{"formula": "cubic CsBC3ClF9", "sg": "P2_13", "xc": "r2SCAN", "energy above hull (E_hull) [meV atom⁻¹]": 345, "energy of cohesion [eV/atom]": 4.41, "calculated density [g/cm³]": 2.81}
{"formula": "hexagonal TiPtIn", "sg": "P6_3/mmc", "xc": "LDA", "atomic volume [Å³ per atom]": 16.6}